| formula | symmetry | functional | formation enthalpy [eV per atom] | observed |
|---|---|---|---|---|
| hexagonal W2BSi | P-6m2, #187 | DFT (PBE) | -0.04 | - |
| monoclinic LiCdAsS3 | Cc, #9 | DFT (r2SCAN) | -0.72 | - |
| CsK2As7P4 | P1 | r2SCAN+rVV10 | -0.32 | - |
| hexagonal ScAlN2 | P6_3mc, #186 | r2SCAN+rVV10 | -1.75 | - |
| hexagonal HfZr2NbN4 | P-6m2, #187 | PET-MAD-S 1.6 (machine-learned potential) | -1.81 | - |
| trigonal Sn2(BF4)F3 | P3m1, #156 | DFT (r2SCAN) | -2.69 | - |
| monoclinic ZrTiGe2Si2 | C2, #5 | DFT (r2SCAN) | -0.45 | - |
| orthorhombic TaPd2 | Immm, #71 | DFT (LDA) | -0.51 | - |
| cubic ScTaTcCo | F-43m, #216 | DFT (r2SCAN) | -0.33 | - |
| Fe2Ir2Al | I4/mmm | DFT (r2SCAN) | -0.52 | - |
| monoclinic TlSbS2 | Cm, #8 | r2SCAN+rVV10 | -0.38 | - |
| L12 PdPt3 | - | DFT (PBEsol) | -0.02 | - |
| rhombohedral Li2CrO4 | R3, #146 | DFT (PBE) | -2.04 | Li2CrO4 (R-3): formation enthalpy -331.9 kcal/mol, or -2.056 eV/atom (298 K) |
| ThNi2 | P4/nmm | DFT (PBE) | -0.41 | - |
| cubic PtCu2Al | Fm-3m, #225 | DFT (PBEsol) | -0.35 | - |
| SrCdBiH | P3m1 | DFT (r2SCAN) | -0.55 | - |
| Be6B2O9 | P21 | DFT (r2SCAN) | -2.82 | - |
| orthorhombic SnI2F2 | Cmce, #64 | r2SCAN+rVV10 | -1.53 | - |
| trigonal Zr3Te4 | P-3m1, #164 | r2SCAN+D4 | -0.99 | - |
| tetragonal RbInAl2Te4 | I422, #97 | r2SCAN+rVV10 | -0.70 | - |
| orthorhombic Re4Tc | Cmcm, #63 | DFT (r2SCAN) | 0.00 | - |
| tetragonal BaSrFe2O4 | I-42m, #121 | r2SCAN+U+rVV10 | -2.26 | - |
| orthorhombic Li2YScO4 | Pmc2_1, #26 | DFT (r2SCAN) | -3.17 | - |
| tetragonal Ti2Ga3 | P4/m, #83 | DFT (r2SCAN) | -0.51 | - |
| MnRhIr | I4mm | DFT (r2SCAN) | -0.27 | - |
| LiLuTe2 | P-3m1 | r2SCAN+rVV10 | -1.47 | - |
| monoclinic InBr3 | C2/m, #12 | vdW-DF-cx | -0.82 | formation enthalpy -428.9 kJ/mol, or -1.111 eV/atom (298.15 K) |
| CsRb2I3 | P-3m1 | DFT (LDA) | -1.85 | - |
| Cs2PdI4 | P4/mmm | r2SCAN+rVV10 | -1.11 | - |
| trigonal ZrMo2O8 | P-3m1, #164 | DFT (r2SCAN) | -2.53 | - |
| TlPb4SbO6 | Cmm2 | r2SCAN+rVV10 | -1.25 | - |
| wurtzite CdSe | - | r2SCAN+rVV10 | -0.73 | formation enthalpy -144.8 kJ/mol (hexagonal, 298 K) |